Simulation summary

With DFT (r2SCAN), we obtain for Pd3CuTe in P2_1/m a bare intraband plasma frequency ħω_p of 4.16 eV, an unscreened plasma energy (minimum over polarisation directions) of 3.23 eV, a ħω of the lowest plasmon of 13.46 eV, a −Re(ε)/Im(ε) at a wavelength of 633 nm of 0.28, a total solar absorptance of an opaque surface of 40 % and a light transmittance τ_v of a 10 nm layer of 28 %.
With DFT (r2SCAN), we obtain for RuSi in Pnma a bare intraband plasma frequency ħω_p of 3.49 eV, an unscreened plasma energy (minimum over polarisation directions) of 3.40 eV, a ħω of the lowest plasmon of 23.71 eV, a total solar absorptance of an opaque surface of 52 %, a light transmittance τ_v of a 10 nm layer of 27 % and a hyperbolic spectral bandwidth Δ(ħω) of 0.00 eV.
With DFT (r2SCAN), we obtain for YMg2Rh3 in P-3m1 a bare intraband plasma frequency ħω_p of 4.48 eV, an unscreened plasma energy (minimum over polarisation directions) of 4.36 eV, a ħω of the lowest plasmon of 12.87 eV, a −Re(ε)/Im(ε) at a wavelength of 633 nm of 0.24, a total solar absorptance of an opaque surface of 37 % and a light transmittance τ_v of a 10 nm layer of 28 %.
Calculations on Sc6Ge5 in Ibam with DFT (r2SCAN) yield a bare intraband plasma frequency ħω_p of 1.77 eV, an unscreened plasma energy (minimum over polarisation directions) of 1.44 eV, a ħω of the lowest plasmon of 16.18 eV, a total solar absorptance of an opaque surface of 48 %, a light transmittance τ_v of a 10 nm layer of 24 % and a hyperbolic spectral bandwidth Δ(ħω) of 0.00 eV.
Calculations on Mg2PtIn in P4/mmm with DFT (r2SCAN) yield a bare intraband plasma frequency ħω_p of 7.23 eV, an unscreened plasma energy (minimum over polarisation directions) of 7.03 eV, a ħω of the lowest plasmon of 11.85 eV, a −Re(ε)/Im(ε) at a wavelength of 633 nm of 1.5, a total solar absorptance of an opaque surface of 21 % and a light transmittance τ_v of a 10 nm layer of 26 %.
With DFT (r2SCAN), we obtain for Hf2GaSi in P2_1/m a bare intraband plasma frequency ħω_p of 3.97 eV, an unscreened plasma energy (minimum over polarisation directions) of 2.98 eV, a ħω of the lowest plasmon of 17.74 eV, a total solar absorptance of an opaque surface of 49 %, a light transmittance τ_v of a 10 nm layer of 24 % and a hyperbolic spectral bandwidth Δ(ħω) of 0.00 eV.
Calculations on Ca2Pd4AgAs3 in P-4m2 with DFT (r2SCAN) yield a bare intraband plasma frequency ħω_p of 4.07 eV, an unscreened plasma energy (minimum over polarisation directions) of 3.86 eV, a ħω of the lowest plasmon of 13.86 eV, a −Re(ε)/Im(ε) at a wavelength of 633 nm of 0.39, a total solar absorptance of an opaque surface of 45 % and a light transmittance τ_v of a 10 nm layer of 43 %.
Calculations on LaNiAs2 in Cmcm with DFT (r2SCAN) yield a bare intraband plasma frequency ħω_p of 4.18 eV, an unscreened plasma energy (minimum over polarisation directions) of 2.03 eV, a ħω of the lowest plasmon of 15.29 eV, a total solar absorptance of an opaque surface of 46 %, a light transmittance τ_v of a 10 nm layer of 27 % and a hyperbolic spectral bandwidth Δ(ħω) of 0.00 eV.
With DFT (r2SCAN), we obtain for CaMg5Pt2 in Immm a bare intraband plasma frequency ħω_p of 5.37 eV, an unscreened plasma energy (minimum over polarisation directions) of 5.15 eV, a ħω of the lowest plasmon of 8.76 eV, a −Re(ε)/Im(ε) at a wavelength of 633 nm of 1.2, a total solar absorptance of an opaque surface of 26 % and a light transmittance τ_v of a 10 nm layer of 36 %.
Calculations on CaPd2Ga2 in I4/mmm with DFT (r2SCAN) yield a bare intraband plasma frequency ħω_p of 5.07 eV, an unscreened plasma energy (minimum over polarisation directions) of 4.86 eV, a ħω of the lowest plasmon of 3.11 eV, a spectral width of the transmission window above the plasmon of 0.00 eV, a −Re(ε)/Im(ε) at a wavelength of 633 nm of 1.1 and a total solar absorptance of an opaque surface of 30 %.
With DFT (r2SCAN), we obtain for Hf2SiAs3 in P-4m2 a bare intraband plasma frequency ħω_p of 3.92 eV, an unscreened plasma energy (minimum over polarisation directions) of 1.98 eV, a ħω of the lowest plasmon of 19.77 eV, a total solar absorptance of an opaque surface of 48 %, a light transmittance τ_v of a 10 nm layer of 24 % and a hyperbolic spectral bandwidth Δ(ħω) of 0.00 eV.
With DFT (r2SCAN), we obtain for HoPt3 in Pm-3m a bare intraband plasma frequency ħω_p of 5.09 eV, a ħω of the lowest plasmon of 10.28 eV, a total solar absorptance of an opaque surface of 45 %, a light transmittance τ_v of a 10 nm layer of 14 % and an average interband dielectric loss factor ε″ over the 800–2500 nm band of 16.
With DFT (r2SCAN), we obtain for V2RhIr5 in Amm2 a bare intraband plasma frequency ħω_p of 4.76 eV, an unscreened plasma energy (minimum over polarisation directions) of 4.44 eV, a total solar absorptance of an opaque surface of 34 %, a light transmittance τ_v of a 10 nm layer of 6 %, a hyperbolic spectral bandwidth Δ(ħω) of 0.00 eV and an average interband dielectric loss factor ε″ over the 800–2500 nm band of 42.
With DFT (r2SCAN), we obtain for Sc2AgIn in Fm-3m a bare intraband plasma frequency ħω_p of 3.02 eV, a ħω of the lowest plasmon of 12.11 eV, a total solar absorptance of an opaque surface of 50 %, a light transmittance τ_v of a 10 nm layer of 34 % and an average interband dielectric loss factor ε″ over the 800–2500 nm band of 26.
Calculations on Zr2MoSi2 in P4/mbm with DFT (r2SCAN) yield a bare intraband plasma frequency ħω_p of 2.55 eV, a ħω of the lowest plasmon of 18.88 eV, a total solar absorptance of an opaque surface of 45 %, a light transmittance τ_v of a 10 nm layer of 21 %, a hyperbolic spectral bandwidth Δ(ħω) of 0.00 eV and an average interband dielectric loss factor ε″ over the 800–2500 nm band of 37.
Calculations on ScMg2Rh in P4mm with DFT (r2SCAN) yield a bare intraband plasma frequency ħω_p of 4.25 eV, an unscreened plasma energy (minimum over polarisation directions) of 3.81 eV, a ħω of the lowest plasmon of 11.22 eV, a −Re(ε)/Im(ε) at a wavelength of 633 nm of 0.28, a total solar absorptance of an opaque surface of 39 % and a light transmittance τ_v of a 10 nm layer of 32 %.
With r²SCAN+rVV10, we obtain for Ba3La3YSe8 in R-3m a bare intraband plasma frequency ħω_p of 2.74 eV, a ħω of the lowest plasmon of 1.22 eV, a spectral width of the transmission window above the plasmon of 0.43 eV, a total solar absorptance of an opaque surface of 76 %, a light transmittance τ_v of a 10 nm layer of 91 % and a hyperbolic spectral bandwidth Δ(ħω) of 0.00 eV.
With DFT (r2SCAN), we obtain for Ti4TaC4 in I4/m a bare intraband plasma frequency ħω_p of 3.72 eV, an unscreened plasma energy (minimum over polarisation directions) of 3.28 eV, a ħω of the lowest plasmon of 21.94 eV, a total solar absorptance of an opaque surface of 48 %, a light transmittance τ_v of a 10 nm layer of 26 % and a hyperbolic spectral bandwidth Δ(ħω) of 0.00 eV.
With r²SCAN+rVV10, we obtain for Sc3SbTe2 in Immm a bare intraband plasma frequency ħω_p of 4.25 eV, an unscreened plasma energy (minimum over polarisation directions) of 3.78 eV, a ħω of the lowest plasmon of 16.41 eV, a total solar absorptance of an opaque surface of 59 %, a light transmittance τ_v of a 10 nm layer of 51 % and a hyperbolic spectral bandwidth Δ(ħω) of 0.00 eV.
With DFT (r2SCAN), we obtain for LaRuGa2 in P2_1/m a bare intraband plasma frequency ħω_p of 2.95 eV, an unscreened plasma energy (minimum over polarisation directions) of 2.77 eV, a ħω of the lowest plasmon of 14.08 eV, a total solar absorptance of an opaque surface of 45 %, a light transmittance τ_v of a 10 nm layer of 19 % and a hyperbolic spectral bandwidth Δ(ħω) of 0.00 eV.
Calculations on ScCu4Au in F-43m with DFT (r2SCAN) yield a bare intraband plasma frequency ħω_p of 4.06 eV, a ħω of the lowest plasmon of 10.71 eV, a −Re(ε)/Im(ε) at a wavelength of 633 nm of 0.11, a total solar absorptance of an opaque surface of 39 %, a light transmittance τ_v of a 10 nm layer of 23 % and an average interband dielectric loss factor ε″ over the 800–2500 nm band of 33.
With DFT (r2SCAN), we obtain for Sr3Sn4 in Immm a bare intraband plasma frequency ħω_p of 3.20 eV, an unscreened plasma energy (minimum over polarisation directions) of 2.29 eV, a ħω of the lowest plasmon of 11.36 eV, a total solar absorptance of an opaque surface of 56 %, a light transmittance τ_v of a 10 nm layer of 29 % and a hyperbolic spectral bandwidth Δ(ħω) of 0.00 eV.
Calculations on PdPt9Sn2 in P4/mmm with DFT (r2SCAN) yield a bare intraband plasma frequency ħω_p of 3.78 eV, an unscreened plasma energy (minimum over polarisation directions) of 3.30 eV, a ħω of the lowest plasmon of 23.40 eV, a −Re(ε)/Im(ε) at a wavelength of 633 nm of 0.30, a total solar absorptance of an opaque surface of 36 % and a light transmittance τ_v of a 10 nm layer of 18 %.
Calculations on YSc2PtGa3Ge2 in Amm2 with DFT (r2SCAN) yield a bare intraband plasma frequency ħω_p of 3.09 eV, an unscreened plasma energy (minimum over polarisation directions) of 2.91 eV, a ħω of the lowest plasmon of 15.29 eV, a total solar absorptance of an opaque surface of 47 %, a light transmittance τ_v of a 10 nm layer of 19 % and a hyperbolic spectral bandwidth Δ(ħω) of 0.00 eV.
With DFT (r2SCAN), we obtain for U2AsON in P3m1 a bare intraband plasma frequency ħω_p of 0.50 eV, a ħω of the lowest plasmon of 16.55 eV, a total solar absorptance of an opaque surface of 63 %, a light transmittance τ_v of a 10 nm layer of 40 % and an average interband dielectric loss factor ε″ over the 800–2500 nm band of 16.
With DFT (r2SCAN), we obtain for Pt5GaSn in P4/mmm a bare intraband plasma frequency ħω_p of 4.48 eV, an unscreened plasma energy (minimum over polarisation directions) of 4.22 eV, a ħω of the lowest plasmon of 20.99 eV, a −Re(ε)/Im(ε) at a wavelength of 633 nm of 0.16, a total solar absorptance of an opaque surface of 39 % and a light transmittance τ_v of a 10 nm layer of 18 %.
With DFT (r2SCAN), we obtain for Sc3Pd2Zn in P4/mmm a bare intraband plasma frequency ħω_p of 4.90 eV, an unscreened plasma energy (minimum over polarisation directions) of 3.41 eV, a ħω of the lowest plasmon of 12.17 eV, a −Re(ε)/Im(ε) at a wavelength of 633 nm of 0.67, a total solar absorptance of an opaque surface of 40 % and a light transmittance τ_v of a 10 nm layer of 51 %.
With DFT (r2SCAN), we obtain for Ta2RuPt in C2/m a bare intraband plasma frequency ħω_p of 4.57 eV, an unscreened plasma energy (minimum over polarisation directions) of 3.45 eV, a ħω of the lowest plasmon of 15.03 eV, a total solar absorptance of an opaque surface of 39 %, a light transmittance τ_v of a 10 nm layer of 18 % and a hyperbolic spectral bandwidth Δ(ħω) of 0.00 eV.
With DFT (r2SCAN), we obtain for SrCa4Rh in Immm a bare intraband plasma frequency ħω_p of 3.12 eV, an unscreened plasma energy (minimum over polarisation directions) of 2.72 eV, a ħω of the lowest plasmon of 8.22 eV, a −Re(ε)/Im(ε) at a wavelength of 633 nm of 1.0, a total solar absorptance of an opaque surface of 36 % and a light transmittance τ_v of a 10 nm layer of 57 %.
With DFT (r2SCAN), we obtain for SrCrCuAs2 in I-4m2 a bare intraband plasma frequency ħω_p of 2.97 eV, an unscreened plasma energy (minimum over polarisation directions) of 2.50 eV, a ħω of the lowest plasmon of 14.79 eV, a total solar absorptance of an opaque surface of 63 %, a light transmittance τ_v of a 10 nm layer of 46 % and a hyperbolic spectral bandwidth Δ(ħω) of 0.00 eV.
With DFT (r2SCAN), we obtain for YMgPd6 in P4/mmm a bare intraband plasma frequency ħω_p of 4.54 eV, a ħω of the lowest plasmon of 8.38 eV, a total solar absorptance of an opaque surface of 43 %, a light transmittance τ_v of a 10 nm layer of 22 %, a hyperbolic spectral bandwidth Δ(ħω) of 0.00 eV and an average interband dielectric loss factor ε″ over the 800–2500 nm band of 26.
Calculations on NbPt7 in C2/m with DFT (r2SCAN) yield a bare intraband plasma frequency ħω_p of 3.80 eV, an unscreened plasma energy (minimum over polarisation directions) of 3.38 eV, a −Re(ε)/Im(ε) at a wavelength of 633 nm of 0.30, a total solar absorptance of an opaque surface of 30 %, a light transmittance τ_v of a 10 nm layer of 12 % and a hyperbolic spectral bandwidth Δ(ħω) of 0.00 eV.